First-principles data

- CsOH·3H2O (P21/c), (001) surface, ending in H over H, from the bulk band edges: r2SCAN+rVV10 surface EA 0.3 eV